First-principles data

crystal	space group	functional	energy above hull (E<sub>hull</sub>) [meV/atom]	cohesion energy [eV atom⁻¹]	electronic DOS g(E<sub>F</sub>) [per eV per atom]	band-structure Sommerfeld coefficient γ<sub>band</sub> [mJ/(mol K²)]	volumetric mass density [g/cc]	heat of formation with spin-orbit effects included [eV atom⁻¹]
Y2Sc2Sn2O	I4/mmm	DFT (r2SCAN)	8	5.21	0.51	8.33	5.58	-1.551